Calculated properties

Formula, Space group, Theory, Intraband plasma frequency maximised over crystal directions [eV], Largest minus smallest principal plasma frequency [eV]
Zr2P3S, "P4mm, #99", r2SCAN+rVV10, 5.99, 4.85
Lu2PbC, P63/mmc, r2SCAN+rVV10, 5.65, 4.41
Ca3Tl2Pb7H4, "P4/mmm, #123", r2SCAN+rVV10, 5.91, 4.79
ScCrC2, "P6_3/mmc, #194", r2SCAN+rVV10, 3.69, 0.82
D023 HfAl3, I4/mmm, r2SCAN+rVV10, 5.10, 1.42
Ca7Zn4Ga4, "Imm2, #44", r2SCAN+rVV10, 5.05, 3.92